First-principles data

| formula | space group | functional | HSE06 spin-splitting energy ΔE at the CBM [meV] | HSE06+SOC band gap [eV] | VBM spin splitting (HSE06) [meV] | direct–fundamental bandgap difference ΔEg in HSE06 with SOC [eV] | ΔE_valley (VBM, HSE06) [meV] |
|---|---|---|---|---|---|---|---|
| Cs2Pb2(CO3)TeF2 | P-6m2, hexagonal | HSE06 with spin-orbit coupling | 1494 | 0.80 | 452 | 0.00 | 452 |